Task: estimate the HSE06 hybrid DFT result for Ca on Hf's site next to Sr on Hf's site in monoclinic HfO2 (P21/c) (remark: shallow levels aren't counted).
Answer: lowest charge at which the defect is stable -4 e

Q: What does HSE06 hybrid DFT give for a vacancy of O next to a vacancy of Si in ZrSiO4 (I41/amd) (remark: v_O–v_Si can rearrange into a lower defect; shallow levels aren't counted)?
A: The lowest charge at which the defect is stable is -3 e.